Simulation summary

rock salt barium telluride in Fm-3m, No. 225 was studied in vdW-DF-cx, where its conventional cell volume equals 337.0 Å³, its number of formula units Z equals 4 and its volume per atom equals 42.13 Å³.

Within r2SCAN+rVV10, monoclinic Pd2AgBr6 in C2/c, No. 15 is found to have a conventional cell volume of 943.6 Å³ and a number of atoms in the cell of 36.

AgIn2AsSe2 in I-4m2 was studied in DFT-LDA, where its conventional cell volume equals 319.4 Å³ and its number of formula units Z equals 2.

orthorhombic Al5Si in Cmmm, No. 65 was studied in r2SCAN meta-GGA, where its conventional cell volume equals 186.0 Å³, its number of formula units Z equals 2 and its volume per atom equals 15.50 Å³.

Within r2SCAN meta-GGA, foordite tin niobate is found to have a conventional cell volume (36 atoms) of 469.1 Å³ and a volume per atom of 13.03 Å³.

HgMnSSe in Cm was studied in PET-OMat-S (machine-learned potential) (remark: not the ground state), where its conventional cell volume (16 atoms) equals 418.0 Å³.

Within r2SCAN+U, monoclinic Fe3P4O14 in P21/c, No. 14 is found to have a conventional cell volume (Z = 2) of 492.2 Å³ and a volume per atom of 11.72 Å³.

hexagonal IrRu in P-6m2, No. 187 was studied in PET-OMat-S (machine-learned potential), where its conventional cell volume (Z = 1) equals 28.27 Å³.